Computed values

Q: What does PET-OMat, harmonic, at constant volume, on a structure that the potential relaxed and DFT didn't give for LaN (P63mc)?
A: The constant-volume heat capacity CV at 298 K (MLIP, harmonic approximation) is 43.8 J/(mol K).
Measurements on LaN (Fm-3m) find a heat capacity of 11 cal/(mol K) (293 K).